| compound | symmetry | case | method | remark | result |
|---|---|---|---|---|---|
| MoO6TeZn | P21212, no. 18 | - | r²SCAN+rVV10 | - | percent a-axis strain at 1% volumetric strain 0.11; axial strain εb (%) at a volume strain of 1% 0.27; per cent change in c-axis length for a unit-cell volume change of 1 per cent 0.62 |
| Mg3Pd4Ga4 | Immm | - | DFT-r2SCAN | - | minimum Pd–Ga interatomic distance 2.51 Å; minimum Mg–Pd interatomic distance 2.73 Å |
| La2Pt | Pnma | - | DFT-r2SCAN | - | electronic DOS in a window of about ±0.4 eV centered on the Fermi energy 0.947 states/eV per atom |
| VSbS3 | Pnma | - | r²SCAN+rVV10 | - | convex hull distance ΔE_hull 0.0 meV per atom; atomisation energy per atom 4.19 eV/atom; theoretical density 4.34 g/cc; ΔEf with SOC -0.792 eV/atom |
| film of a-Mg0.9P0.1O1.15 on GaN | - | - | dielectric-dependent PBE0 | a learned potential made the glass | calculated gate dielectric bandgap 6.278 eV |
| film of a-Hf0.6Si0.4O1.22N0.52 on 4H-SiC | - | - | r²SCAN with hybrid band edges | a learned potential made the glass | Ev(semiconductor) - Ev(insulator) 1.243 eV |
| alpha-O2Te | P41212, no. 92 | p-type transport | r²SCAN+SOC | - | peak thermoelectric power factor per relaxation time at room temperature 24 ×10¹⁰ W/(m K² s); peak thermoelectric power factor per relaxation time at 600 K 43 ×10¹⁰ W/(m K² s); peak thermoelectric power factor per relaxation time at 900 K 52 ×10¹⁰ W/(m K² s) |
| N2Zr5 | C2/c, no. 15 | - | DFT-r2SCAN | - | theoretical density 6.62 g/cc; decomposition energy (negative if stable) 17 meV per atom; atomisation energy per atom 6.59 eV/atom; total density of states (TDOS) at EF 0.57 per eV per atom |
| Cd7HgTe8 | F-43m, no. 216 | - | r²SCAN+rVV10 | - | average Hg Bader charge 0.19 e; average Cd Bader charge 0.61 e; average Te Bader charge -0.55 e |
| BiRb2Se4Y | P2/m, no. 10 | temperature: 300 K | r²SCAN+rVV10 | - | median mean free path of heat carriers 17 nm; median speed of heat-carrying phonons 1.7 km/s; median lifetime of the phonons responsible for heat conduction 9.4 ps |
| N2TiZr | P4/mmm, no. 123 | - | DFT-r2SCAN | 100% if the elements aren't told apart | surface area fraction of the dominant form on the equilibrium crystal shape 68 % |
| GaLuO3 | R-3c, no. 167 | - | MS0 | - | E_form -2.8 eV/atom |
| Pt2Si3 | P-4c2, no. 116 | - | DFT-PBEsol | - | electronic DOS in a window of about ±0.4 eV centered on the Fermi energy 0.387 states/eV per atom |
| Co3MgNiO8 | R-3m, no. 166 | - | r²SCAN+U | - | pressure coefficient of the band gap dE_g/dP -35.6 meV/GPa; calculated change in band gap per unit volumetric strain 3.57 eV; calculated dE_g^dir/d ln V 3.42 eV; relative change in magnetic moment per unit volumetric strain, (dM/M)/(dV/V) 0.80; bulk modulus 100 GPa |
| BeGeP2Se2Zn2 | P-4m2, no. 115 | temperature: 300 | Boltzmann equation in PET-MAD, on a structure that the potential relaxed and DFT didn't | - | average κL at room temperature (MLIP, BTE) 30.03 W/(m·K); phonon thermal conductivity in the direction of highest conductivity at room temperature from Boltzmann transport calculations with an ML potential 34.18 W/(m·K); lattice contribution to the thermal conductivity at room temperature, minimized over direction (Boltzmann equation, ML interatomic potential) 21.73 W/(m·K); ratio of κL along the most conductive direction to that along the least conductive at room temperature (Boltzmann transport, ML interatomic potential) 1.57; isotropic average of κl at room temperature in the absence of isotopic disorder (MLFF-based Boltzmann transport calculation) 33.29 W/(m·K); phonon ⟨Γ/ω⟩ at room temperature (MLIP, BTE) 0.69 % |
| CrF6SnZn | Cc, no. 9 | - | r²SCAN+U | - | magnitude of the Cr spin magnetic moment with spin-orbit coupling 3.06 μ_B; net spin moment μS from a spin-orbit calculation 4.00 μB per formula unit |
| wurtzite AlSb | P63mc | Al vacancy, in the growth that favours it most | r²SCAN+rVV10 with HSE06 band edges | - | energy of formation for net charge -1 with the electron chemical potential at the VBM 3.04 eV; energy of formation for net charge -2 with the electron chemical potential at the VBM 3.48 eV; energy of formation for net charge -3 with the electron chemical potential at the VBM 4.52 eV |
| alpha-La2S3 | - | - | r²SCAN+rVV10 with HSE06 band edges | - | p-type pinning energy E_pin(p) − E_VBM 0.16 eV; n-type doping limit (E_CBM − EF) -1.38 eV |
| Ag3Bi2Rb3 | R-3m, no. 166 | - | r²SCAN+rVV10 | - | bulk modulus 20 GPa |
| Hf3Cu4Si6 | I4/mmm | - | DFT-r2SCAN | - | imaginary part of the interband dielectric function at 0.5 eV 45; imaginary part of the interband dielectric function at 0.75 eV 49; imaginary part of the interband dielectric function at 1 eV 37; imaginary part of the interband dielectric function at 1.25 eV 29; imaginary part of the interband dielectric function at 1.5 eV 30; imaginary part of the interband dielectric function at 2 eV 24 |
| AmLi3O4 | I4/mmm, no. 139 | - | DFT-r2SCAN | - | mean Bader atomic volume of lithium 3.1 Å^3; mean Bader atomic volume of americium 14.2 Å^3; mean Bader atomic volume of oxygen 14.4 Å^3 |
| Br2H6N2Sr | C2/m, no. 12 | - | r²SCAN+rVV10 | - | mh* at 17° from [101] 2.1 m₀; mh* along b 3.8 m₀; mh* at 25° from [10−1] 5.4 m₀ |
| ScIn3S6 | R-3 | - | DFT (LDA) | doubtful: it includes the strain energy of another functional's geometry | E_form -1.0 eV/atom |
| BaGa2Sb2 | Pnma, no. 62 | (100) surface, Ga termination above Ba | r²SCAN+rVV10 | - | calculated surface gap 0.24 eV |
| BaRu(BO3)2 | R-3 | - | DFT-r2SCAN | - | mean Bader atomic volume of barium 24.1 Å^3; mean Bader atomic volume of ruthenium 10.7 Å^3; mean Bader atomic volume of boron 1.7 Å^3; mean Bader atomic volume of oxygen 14.3 Å^3 |
| Mn2GeBr6 | P-31c | - | r²SCAN+rVV10 | - | E_form -1.2 eV/atom |
| AuLa2Pt | Amm2, no. 38 | - | DFT-r2SCAN | - | number of 5d electrons per lanthanum atom in filled states 2.1; centroid of the occupied La 5d PDOS (EF = 0) -2.40 eV; number of 4f electrons per lanthanum atom in filled states 0.2; centroid of the occupied La 4f PDOS (EF = 0) -2.34 eV; number of 5d electrons per platinum atom in filled states 9.0; centroid of the occupied Pt 5d PDOS (EF = 0) -3.18 eV |
| Ba2AgAu3Bi4 | P-4m2 | - | r²SCAN+rVV10 | - | volume per atom 29 Å³/atom |
| Nb4O12V | P1, no. 1 | - | r²SCAN+U | without scattering by spins | lattice thermal conductivity along the a axis at room temperature from the Boltzmann transport equation with r2SCAN+U 3.98 W/(m·K); lattice contribution to the thermal conductivity along b at room temperature (Peierls–Boltzmann equation, r2SCAN with a Hubbard U correction) 3.88 W/(m·K); lattice thermal conductivity along the c axis at room temperature (BTE, r2SCAN+U) 3.07 W/(m·K); r2SCAN+U Boltzmann-transport lattice thermal conductivity κl along the highest-κ direction at room temperature 4.05 W/(m·K); directionally averaged isotopically pure lattice thermal conductivity κ_lat at room temperature from the Boltzmann transport equation with r²SCAN+U 3.63 W/(m·K) |
| Pnma CaH2(011) on Fm-3m RbF(100) | - | - | r²SCAN+rVV10 | - | work of separation 0.48 J/m2; shortest film–substrate distance 2.34 Å; dipole potential step across the interface 2.37 eV |
| GeLi2S4Sr | I-42m, no. 121 | temperature: 600 K | DFT-r2SCAN | - | a-axis phonon thermal conductivity κph 1.8 W/(m·K); κph ∥ b 1.8 W/(m·K); lattice thermal conductivity along [001] 1.4 W/(m·K) |
| B2F8V | C2/m, no. 12 | - | r²SCAN+U+rVV10 | - | mean onsite force constant of the vanadium atoms 227 N/m; mean onsite force constant of the boron atoms 591 N/m; mean onsite force constant of the fluorine atoms 237 N/m |